DFT results

compound, symmetry, system, theory, remark, result
YCuSnSeS2, Cmcm, electrons, HSE06 + spin-orbit coupling, -, largest ratio of power factor to scattering time at 300 K 14 ×10¹⁰ W/(m K² s); largest ratio of power factor to scattering time at 600 K 30 ×10¹⁰ W/(m K² s); largest ratio of power factor to scattering time at 900 K 46 ×10¹⁰ W/(m K² s)
monoclinic CrMnO5Y, P2_1/c, -, r²SCAN+U, -, volume per atom 11.0 Å3/atom
InSiTe3, C2/m, "sheet, 2 layers", rVV10, -, cleavage energy 0.35 J/m²
hexagonal ordered Mn5Ge1.5Si1.5, P-62m, -, r2SCAN, -, density ρ 6.65 g/cm^3; energy above the convex hull of competing phases 13 meV/atom; E_coh 3.89 eV per atom; DOS at EF 0.37 per eV per atom
tetragonal Ca2Ir3RhSi4, P-4m2, -, r2SCAN, "metallic, and in good metals electrons carry most of the heat", ratio of bulk modulus to shear modulus 3.15; longitudinal wave speed cL 5.13 km s⁻¹; S-wave velocity VS 2.42 km s⁻¹; Debye sound velocity vD 2.72 km s⁻¹; T_Debye 317 K; glass limit of κ_lat 0.85 W/(m K)
trigonal O6SSrZr, P312, -, SCAN, -, calculated energy band gap 2.84 eV
rhombohedral CdS2Se3Sn4, R3m, -, r2SCAN, -, calculated energy band gap 0.49 eV
trigonal Br6KLaPb, P-31c, -, r²SCAN+rVV10, -, modulus of the bromine nuclear quadrupole coupling e²Qq/h 71.8 MHz; highest Br NQR frequency 39.6 MHz
Ir2S3, Pbcn, at 600 K, r2SCAN, -, median mean free path of heat-carrying phonons 54 nm; median velocity of the phonons responsible for heat conduction 2.9 km s⁻¹; median relaxation time τ of the heat carriers 20 ps
ZnO, -, "Ge migration by the interstitial mechanism, wurtzite, charge +2", r2SCAN, "In r2SCAN a form with the displaced host atom further from the guest, or the host further rearranged, lies up to 0.3 eV below the lowest compact form; this method missed its lab check", migration barrier in the (0 0 1) plane 0.62 eV
monoclinic Al3CoCu2HfLiSc, Pm, -, BEEF-vdW, -, heat of formation -0.33 eV per atom
monoclinic ordered RuSb1.5As0.5, Pm, -, r2SCAN, -, E_hull 37 meV/atom; E_coh 4.14 eV per atom; density ρ 8.73 g/cm^3; formation energy per atom including spin-orbit coupling -0.288 eV per atom